Calculated properties

According to PBE, Au2SiP2 (Cmcm) has a cell volume V (Z = 4) of 400.4 Å³.
At the HSE06 level, MnRu2Al (R-3m) shows a volume of the conventional unit cell (hexagonal axes) of 159.1 Å³ and a number of formula units Z of 3.
According to r2SCAN+rVV10, orthorhombic MgGe2B12 (Imma, no. 74) has a unit cell volume of 573.6 Å³, a number of formula units Z of 4 and a volume per atom of 9.560 Å³.
At the LDA level, monoclinic SnSSe (Pm, no. 6) shows a unit cell volume of 276.9 Å³ and a number of formula units Z of 4.